DFT results

Task: estimate the DFT-r2SCAN result for LaNb₃O₉ (lanthanum niobium oxide) (C2, monoclinic).
Answer: electronic band gap at the r2SCAN level without SOC 2.60 eV
In experiments on LaNb3O9 (perovskite), the band gap is 3.22 eV.

Task: estimate the r2SCAN+rVV10 result for CaLaPS (R3m, rhombohedral).
Answer: per-axis rms displacement of Ca atoms from equilibrium at 0 K 0.051 angstrom, per-axis rms displacement of La atoms from equilibrium at 0 K 0.035 angstrom, per-axis rms displacement of P atoms from equilibrium at 0 K 0.050 angstrom and per-axis rms displacement of S atoms from equilibrium at 0 K 0.054 angstrom

Task: estimate the DFT-r2SCAN result for ZnBeSi₂N₄ (I4̄, tetragonal) (remark: signs depend on the cell's orientation).
Answer: d14 0.4 pC/N, d15 0.8 pC/N, d31 0.5 pC/N and d36 0.5 pC/N

Q: What does DFT-r2SCAN give for a (0 0 1) slab of V₂W₂Mo₃ intermetallic (C2/m, monoclinic) (top layer a half-occupied layer of Mo, then V)?
A: The mean in-plane tensile surface stress is 2.5 N/m.

Task: estimate the DFT-r2SCAN result for Y₂Ni₅Zn₅ intermetallic (Pmmm, orthorhombic).
Answer: ΔHf -0.36 eV atom⁻¹

Q: What does DFT (LDA) give for a 2D sheet of TiSnPtS₆ (titanium tin platinum sulfide) (R3, rhombohedral) (1L)?
A: The cleaving energy is 0.29 J/m².

Q: What does DFT-r2SCAN give for Gd₅Ge₃O (P6₃/mcm, hexagonal)?
A: The volume dependence of the magnetic moment, ∂ln m/∂ln V is 0.01 and the B is 84.8 GPa.

Task: estimate the PBE0 result for KZrSnF₇ (potassium zirconium tin fluoride) (Pnma, orthorhombic).
Answer: ΔHf -3.27 eV atom⁻¹